DFT results

PET-MAD, on structures that it relaxed and DFT didn't predicts that the cubic spinel In₂CdO₄ (100) surface (remark: on (100), with the saddle 0.58 eV below the gas) has an Ea(H₂O(g) dissociative adsorption, MLIP//MLIP) of 0.00 eV.

r²SCAN+rVV10 gives Sn₀.₄₉In₀.₃₄Mg₀.₁₇O₁.₆₆ glass (remark: a learned potential made the glass) a density of 6.213 g/cm3, a modulus of elasticity in tension of 114.930 GPa, an average number of nearest neighbors per cation of 5.571, an average bond length of 2.091 angstrom and a formation energy per atom of -1.916 eV/atom.

r2SCAN gives Y₃Ca₃Si₄ (space group Amm2) an interband imaginary permittivity ε″ at 0.5 eV of 17, an interband imaginary permittivity ε″ at 0.75 eV of 13, an interband imaginary permittivity ε″ at 1 eV of 15, an interband imaginary permittivity ε″ at 1.25 eV of 16, an interband imaginary permittivity ε″ at 1.5 eV of 17 and an interband imaginary permittivity ε″ at 2 eV of 14.

r2SCAN gives CrPbTeO₆ (space group C2) an energy above hull (E_hull) of 18 meV/atom, a cohesive energy (E_coh) of 4.38 eV/atom, a density of 6.51 g/cm3 and a ΔEf with SOC of -1.485 eV/atom.

r2SCAN gives GaNi₆Si (space group P4/mmm) a volume scaling exponent of the magnetic moment of 1.30 and a bulk modulus of elasticity of 220 GPa.

SevenNet-l3i5+D3(BJ) (machine-learned potential) predicts that a sheet of Sn₂HfSe₆ (space group P3̄1m) (1 layer) has a cleavage energy of 0.36 J m⁻².

r2SCAN gives W₂ScAgO₈ (space group C2/c) an electron DOS mass mde of 3.1 m₀, a conduction band effective density of states Nc at 300 K of 1.3e+20 cm^-3, an energy of the next conduction band above the lowest one of 0.23 eV, an effective mass (holes) of 5.0 m₀, a hole DOS effective mass of 7.0 m₀ and an effective density of states in the valence band at 300 K of 4.6e+20 cm^-3.

r2SCAN predicts that Fe₂CrV₅ (space group I4/mmm) has a reflectance at 450 nm of 58 %, a reflectance at 550 nm of 58 %, a reflectance at 633 nm of 55 % and a reflectance at 650 nm of 55 %.

r2SCAN predicts that GaIr₂Nb₂Sb (space group I4̄2d) (at 600 K) has a single-grain lattice thermal conductivity κl (a axis, 100 nm grain) of 6.0 W/m-K, a lattice thermal conductivity along the b axis within a single 100 nm grain of 6.0 W/m-K and a κL along c in a single 100 nm grain of 5.4 W/m-K.

r2SCAN predicts that the YSi/AlGaAs₂(110) interface has a specific interface energy γi of -0.47 J m⁻².

HSE06 predicts that a Te-site vacancy in SbAs₃Te₆ (space group P2₁/m) (site 2e at 0.57 0.25 0.9) (remark: further charges may be stable) has a (+2/0) thermodynamic transition level above the valence band edge of 0.60 eV and a (+2/0) thermodynamic transition level below the conduction band edge of 0.07 eV.

r²SCAN+rVV10 predicts that Pa₂N₃Cl (space group C2/m) (at 600 K) has a median speed of the phonons responsible for heat conduction along the easiest heat-flow direction of 2.1 km/s and a κ-weighted median phonon lifetime for transport along the most conductive direction of 3.6 ps.

r2SCAN gives PtCuAgF₆ (space group P4₂nm) a computed lowest direct bandgap including spin-orbit interaction of 0.64 eV.

AM05 predicts that AlFeGe (space group I4mm) (remark: doubtful: it includes the strain energy of another functional's geometry) has a relative total energy (P4/nmm phase taken as zero) of 53.57 meV/atom.

r2SCAN gives Sn₃PdSc₃ (space group C2/m) a DOS at EF with SOC of 0.46 per eV per atom.

r²SCAN+rVV10 predicts that a HfSe₃(001) (P2₁/m)/B₆P(101̄1) (R3̄m) stack has a minimum distance across the interface d_min of 1.96 angstrom and an interface dipole of -0.71 eV.

r2SCAN gives BiTi₄N (space group Cmcm) a density of states at the Fermi level of 0.38 per eV per atom.

r2SCAN gives a neutral In-site vacancy in InAg₂BaSe₄ (space group I4̄2m) (32-atom cell) an average outward displacement of the defect's nearest neighbors of 0.028 angstrom and a maximum host-atom displacement of 0.085 angstrom.

r2SCAN gives the In₂Cu₂PdNiZr₂ (001) surface (space group P4̄m2) (terminated by ZrIn over NiCu) a workfunction of 4.09 eV.

r²SCAN+U predicts that V₄CaO₈ (space group Cm) has a formation energy of -2.60 eV/atom.

SevenNet-l3i5 (machine-learned potential) predicts that Zn3CdGa2N2O4 (space group P1) has a formation energy of -1.05 eV/atom.

r2SCAN predicts that Bi₆Sn₄AuAg (space group P1) has a near-Fermi-level density of states (DOS, window half-width ≈ 0.4 eV) of 0.206 states/eV per atom, a largest normal-mode wavenumber at the simulation cell's Brillouin-zone center of 152.0 cm^-1 and an energy of mixing ΔE_mix (reference states: AgSn₂Bi₃ and AuSn₂Bi₃, both in space group Cc) of 0.111 meV/atom.

r2SCAN predicts that KH₂PO₄ (space group Fdd2) has a shear modulus μ of 17 GPa and a modulus of elasticity in tension of 42 GPa.

r2SCAN gives BiNbZr (space group I4/mmm) a reflectance at 450 nm of 47 %, a reflectance at 550 nm of 49 %, a reflectance at 633 nm of 53 % and a reflectance at 650 nm of 54 %.